Simulation summary

| crystal | space group | theory | result |
|---|---|---|---|
| Na2SrNpO4 | P2/m | r2SCAN | cell volume (Z = 1) 121.0 Å³; volume per atom 15.13 Å³ |
| Cs2Tl4SbF9 | Cm, #8 | r2SCAN+rVV10 | cell volume 661.4 Å³; number of formula units Z 2 |
| SnAsSe2 | P21/m | SevenNet-l3i5 (machine-learned potential) | cell volume (8 atoms) 218.7 Å³ |
| CoNi2Pt3Al6 | Pm, #6 | HSE06 | cell volume 156.4 Å³; number of atoms in the cell 12 |
| TaRh4Al5 | P4/mmm, #123 | PBEsol | cell volume 137.8 Å³; number of atoms in the cell 10; volume per atom 13.78 Å³ |
| thortveitite-type Mn2P2O7 | - | CHGNet 0.3.0 (machine-learned potential) | cell volume (22 atoms) 262.2 Å³; volume per atom 11.92 Å³ |
| Nb | Im-3m, #229 | GFN1-xTB (tight binding) | cell volume 38.22 Å³; number of atoms in the cell 2 |
| NbWC2 | Pmm2, #25 | revTPSS | cell volume 43.78 Å³; number of atoms in the cell 4 |
| Mg3Ag6Ga | P21/m, #11 | r2SCAN | cell volume 350.8 Å³; number of formula units Z 2; volume per atom 17.54 Å³ |
| AgAl2Au | Cmmm, #65 | PBE | cell volume (Z = 2) 140.1 Å³ |
| Rb2MgCl2Br2 | I4/mmm, #139 | HSE06 | cell volume 438.1 Å³; number of formula units Z 2 |
| Sc23SbTe12S24 | Pmm2 | HSEsol | cell volume (60 atoms) 1477 Å³; volume per atom 24.61 Å³ |
| NaLiAuF6 | P-31c | r2SCAN | cell volume 229.7 Å³; number of atoms in the cell 18 |
| Ti2RhIrBi2 | I-42d | r2SCAN+D4 | cell volume (24 atoms) 484.3 Å³ |
| NbSnS4 | C2/m | vdW-DF2 | cell volume (12 atoms) 293.9 Å³ |
| TiCl4 | P21/c, #14 | r2SCAN | cell volume 635.2 Å³; number of formula units Z 4; volume per atom 31.76 Å³ |
| KEuPt2As2 | P-3m1, #164 | PBEsol | cell volume 141.6 Å³; number of atoms in the cell 6 |
| CaCd3Se4 | P-43m, #215 | r2SCAN+rVV10 | cell volume 239.4 Å³; number of atoms in the cell 8 |
| CsRb2Ir3S6 | Cm, #8 | PBEsol | cell volume (Z = 2) 505.3 Å³; volume per atom 21.05 Å³ |
| Hf2TiRu | P4/mmm, #123 | MACE-MPA-0 (machine-learned potential) | cell volume 73.49 Å³; number of atoms in the cell 4 |
| LiMgPdSb | F-43m, #216 | r2SCAN+rVV10 | cell volume (Z = 4) 280.6 Å³ |
| In2Ga2AlAs5 | I-4m2, #119 | PET-OMAD-S (machine-learned potential) | cell volume 497.3 Å³; number of formula units Z 2 |
| Nb5O11 | P-4m2, #115 | r2SCAN | cell volume 216.8 Å³; number of formula units Z 1 |
| TiNiPt2Al2 | Pm | MACE-MPA-0 (machine-learned potential) | cell volume 86.30 Å³; number of atoms in the cell 6 |
| Na3GdCl6 | P21/c | r2SCAN+rVV10 | cell volume (Z = 2) 492.4 Å³ |
| Rb3LiMn2Br8 | P-3m1 | r2SCAN+U+rVV10 | cell volume 467.2 Å³; number of formula units Z 1; volume per atom 33.37 Å³ |
| AgSe4 | P21/c | r2SCAN+rVV10 | cell volume (Z = 2) 247.4 Å³ |
| TaCr2B4P | P-6m2, #187 | r2SCAN | cell volume 76.72 Å³; number of atoms in the cell 8; volume per atom 9.590 Å³ |
| TaW4TiN6 | P-6m2, #187 | MACE-MPA-0 (machine-learned potential) | cell volume (Z = 1) 120.4 Å³; volume per atom 10.03 Å³ |
| Ti3W2Si2C7 | R3m, #160 | PBEsol | cell volume (hexagonal axes) 507.1 Å³; number of formula units Z 3 |
| PtAl5 | P-3m1, #164 | HSE06 | cell volume 95.68 Å³; number of atoms in the cell 6 |
| BiSbCI2 | P3m1, #156 | r2SCAN+rVV10 | cell volume (5 atoms) 138.1 Å³ |